Computed values

Nb2BS MAX phase by r2SCAN meta-GGA → magnetic moment per atom 0.00 μB per atom
beta-niobium subcarbide, Hf dopant on a Nb site (Hf(Nb)), 1 in every 18 substituted by DFT (PBEsol) → substitutional energy 0.02 eV
Sr2CrSbO6 (P21/c, no. 14) by r2SCAN+U shifted to the HSE06 gap → RI (λ = 589 nm, close to the ac-plane normal) 2.00, refractive index at 589 nm normal to the ab plane 2.00, refractive index at 589 nm in a direction 6° from the a axis 2.01
Li2PdTeO6 (R3, no. 146) by r2SCAN meta-GGA → energy above the convex hull 0.0 meV atom⁻¹, cohesive energy 4.00 eV per atom, mass per unit volume 5.28 g/cm3, heat of formation with spin-orbit effects included -1.337 eV per atom
Pt9AuAl2 (P4/mmm, no. 123) by r2SCAN meta-GGA → mean Bader charge on platinum atoms -0.49 e, mean Bader charge on gold atoms 0.01 e, mean Bader charge on aluminum atoms 2.21 e
LaIn2 (Fd-3m) by r2SCAN meta-GGA → computed band gap 0.00 eV
Sc3AuGe3 (C2/m, no. 12) by r2SCAN meta-GGA → D(E_F) 0.45 per eV per atom
Fe3Si (Fm-3m), -2.4% uniaxial strain along [001], other dimensions held by MVS → mean density of states in a window of roughly ±0.2 eV centred on E_F 0.710 states/eV per atom, avg. Fermi velocity v_F 4.140 10⁵ m/s, spin polarization around the Fermi energy -49.79 %, maximum site-projected spin moment 2.692 μB; vs lab value: unstrained Fe3Si (DO3, Fm-3m): ordered moment 2.23 μB (for Fe, D site, 8 nearest Fe neighbours, neutron diffraction)
SrNiAsH (P4/nmm) by r2SCAN meta-GGA → shortest Ni–As bond length 2.34 Å, shortest Sr–H bond length 2.46 Å
SnP2S6 (R3, no. 146) by r2SCAN+rVV10 → mass per unit volume 3.04 g/cm3, decomposition energy (negative if stable) -48 meV atom⁻¹, cohesive energy 3.60 eV per atom
MoFe2 Laves phase by r2SCAN meta-GGA → abs. cross section per particle volume (small sphere in water, 400–700 nm) 9.3 μm²/μm³, abs. cross section per particle volume (small sphere in water, 700–1350 nm) 3.1 μm²/μm³
Nb6FeCo (Pm-3, no. 200) by r2SCAN meta-GGA → formation energy from the elements 0.01 eV per atom
BaMgVF6 (P-31c) by r2SCAN+U → average second-order on-site IFC of Ba atoms 101 N/m, average second-order on-site IFC of Mg atoms 198 N/m, average second-order on-site IFC of V atoms 263 N/m, average second-order on-site IFC of F atoms 101 N/m
ZrO2 (Pca21), Zr vacancy, in the growth that favours it most by r2SCAN with HSE06 band edges (remark: further charges may be stable) → E_form (E_F at midgap) 2.51 eV
Li5ErO4 (P2/c, no. 13) by r2SCAN meta-GGA (remark: 4f levels left out) → computed band gap 5.75 eV
Nb2CrRu (P4/mmm), (110) surface, 6.6 Å film by mBEEF → mean density of states in a window of roughly ±0.2 eV centred on E_F 0.731 states/eV per atom, spin polarization around the Fermi energy -21.29 %, maximum site-projected spin moment 2.986 μB